Calculated properties

## BaScAu2Ga2 in P-3m1
HSE results
volume of the conventional unit cell (Z = 1): 139.9 Å³
volume per atom: 23.32 Å³

## RbMgSbBr6 in P312, no. 149
r²SCAN results
volume of the conventional unit cell: 334.6 Å³
number of atoms in the cell: 9
volume per atom: 37.18 Å³